First-principles data

- BeCoLiH₆ in F4̄3m, no. 216: r²SCAN unit cell volume 205.6 Å³, number of atoms in the cell 36, volume per atom 5.710 Å³
- Pd in Fm-3m: GGA-PBE cell volume (4 atoms) 61.25 Å³, volume per atom 15.31 Å³
- C₁₀H₁₈N₄O₆ in P1̄, no. 2: r2SCAN+rVV10 conventional cell volume (Z = 2) 623.2 Å³
- Heusler Co₂FeGe: GGA-PBEsol volume of the unit cell 180.6 Å³, number of atoms in the cell 16